AuZn2Bi [P21/m] by r2SCAN+rVV10 -> cell volume per atom 20.4 Å^3/atom